Computed values

Ba2Al2Ge2P in C2/m, No. 12 | r2SCAN meta-GGA | mean net atomic charge of Ba from Bader analysis: 1.31 e | mean net atomic charge of Al from Bader analysis: 1.70 e | mean net atomic charge of Ge from Bader analysis: -2.00 e | mean net atomic charge of P from Bader analysis: -2.02 e
Ba3CaSn3 in Cmcm, No. 63 | r2SCAN meta-GGA | volume-specific absorption cross-section σ_abs/V of a small sphere in H₂O (400–700 nm): 17 μm²/μm³ | volume-specific absorption cross-section σ_abs/V of a small sphere in H₂O (700–1350 nm): 4.0 μm²/μm³
MgHg2ZnTe4 in P3m1, No. 156, on the lattice of CdHg2ZnTe4 | r2SCAN0 | computed direct band gap: 1.708 eV
plumbous sulfate in Pnma, No. 62 | r2SCAN+rVV10 | minimum S–O interatomic distance: 1.46 Å | minimum Pb–O interatomic distance: 2.43 Å
Pd3AuB in Pm-3m | r2SCAN meta-GGA | density of states at the Fermi energy: 0.090 per eV per atom
V3W3Ge2 in R32 | r2SCAN meta-GGA | shear modulus of elasticity: 136 GPa | Young's modulus E: 344 GPa | Poisson's ratio σ: 0.26 | D_calc: 12.4 g/cm³ | bulk modulus of elasticity: 244 GPa | universal anisotropy: 0.18
lanthanum zirconium oxide in C2/m, No. 12, H interstitial | DD-RSH-CAM | trap level E_t − E_v (+1/−1): 5.26 eV | trap depth E_c − E_t (+1/−1): 1.94 eV
Ta3C2 in R-3m | r2SCAN meta-GGA | temperature coefficient of resistivity at 300 K: 0.43 % per K | resistivity ρ at T = 77 K: 1.8 μΩ-cm | 8 nm wire resistivity at 300 K along the best of three axes: 21 μΩ-cm | current-weighted carrier mean free path ℓ (300 K): 9.5 nm | Drude scattering time τ at 300 K: 12 fs | electronic thermal conductivity from the Wiedemann–Franz law at 300 K: 52 W m-1 K-1
Cd3Zn3Se5Te in Cm | HSE06 hybrid DFT | heat of formation: -0.76 eV atom⁻¹
Zr5InSb2 in I4/mcm, No. 140 | r2SCAN meta-GGA | volume-specific absorption cross-section σ_abs/V of a small sphere in H₂O (400–700 nm): 17 μm²/μm³ | volume-specific absorption cross-section σ_abs/V of a small sphere in H₂O (700–1350 nm): 5.9 μm²/μm³
BaScSiF in P4/nmm, No. 129 | PET-MAD-S 1.6 (machine-learned potential) | softest optical mode frequency at q = 0 (negative if unstable): 63.96 cm^-1
In2AsP in P-4m2, holes | HSE06 with spin–orbit coupling | absolute Seebeck coefficient S(T = 600 K) at doping level N = 1e+18 cm⁻³: 570 μV/K | absolute Seebeck coefficient S(T = 600 K) at doping level N = 1e+19 cm⁻³: 374 μV/K | absolute Seebeck coefficient S(T = 600 K) at doping level N = 1e+20 cm⁻³: 196 μV/K | absolute Seebeck coefficient S(T = 600 K) at doping level N = 1e+21 cm⁻³: 79 μV/K